| Formula | Space group | Functional | Plasma frequency for light polarized along a [eV] | Plasma frequency for light polarized along b [eV] | Plasma frequency ωp along c [eV] | ωp (maximum over directions) [eV] |
|---|---|---|---|---|---|---|
| GeSb₃Se₆ | R3, rhombohedral | r2SCAN+rVV10 | 1.76 | 1.76 | 1.16 | 1.76 |